Calculated properties

Formula  Theory  Remark  Result
junction between LaSc0.75In0.25O3 and KTa0.25Nb0.75O3 on KTa0.25Nb0.75O3(001)  a dielectric-dependent hybrid with spin–orbit coupling  -  valence-band edge of LaSc0.75In0.25O3 above that of KTa0.25Nb0.75O3 -0.014 eV; calculated band gap Eg of LaSc0.75In0.25O3 6.449 eV; calculated band gap Eg of KTa0.25Nb0.75O3 3.019 eV
junction between SrZr0.5Hf0.5O3 and PbHfO3 on SrZr0.5Hf0.5O3(001)  a dielectric-dependent hybrid with spin–orbit coupling  -  valence-band edge of SrZr0.5Hf0.5O3 above that of PbHfO3 -1.277 eV; calculated band gap Eg of SrZr0.5Hf0.5O3 6.167 eV; calculated band gap Eg of PbHfO3 3.581 eV
junction between Zn0.1875Mg0.8125Se0.625Te0.375 and GaSb on GaSb(110)  HSE06 with spin–orbit coupling  -  valence-band edge of Zn0.1875Mg0.8125Se0.625Te0.375 above that of GaSb -1.77 eV; calculated band gap Eg of Zn0.1875Mg0.8125Se0.625Te0.375 2.62 eV; calculated band gap Eg of GaSb 0.593 eV
β-Al1.25Ga0.75O3/β-Al0.5Ga1.5O3 on β-Al1.25Ga0.75O3(010)  a dielectric-dependent hybrid with spin–orbit coupling  this method failed a lab check: barrier for holes  valence-band edge of β-Al1.25Ga0.75O3 above that of β-Al0.5Ga1.5O3 -0.153 eV